Na2TeI6 (space group R-3, No. 148)
functional: G₀W₀@r2SCAN (with r2SCAN's spin-orbit coupling added)
calculated minimum direct band gap (G0W0+SOC): 2.80 eV
calculated G0W0+SOC direct–fundamental gap difference: 0.15 eV

NbWMoNi (space group F-43m, No. 216)
functional: DFT (r2SCAN)
remark: without LO-TO splitting
ω_max(Γ): 233 cm^-1

Ta13Sn3 (space group Fm-3, No. 202)
functional: DFT-PBE
net magnetization: 0.0 μB per atom

KPt2S3 (space group R-3m)
functional: r2SCAN+rVV10
ε(0): 10

CsCu2IBr2 (space group Cmcm)
functional: hybrid DFT (HSE06)
calculated direct band gap: 3.27 eV

Tl2CdSnTe4 (space group I-42m, No. 121)
functional: DFT-PBEsol
density: 7.64 g/cm3
total DOS at the Fermi energy: 0.02 per eV per atom

VWNi6 (space group P4/mmm, No. 123)
functional: DFT (r2SCAN)
net magnetization: 0.0 μB per atom

AgCdI3 (space group R-3, No. 148)
functional: hybrid DFT (HSE06)
average volume per atom: 38 Å³/atom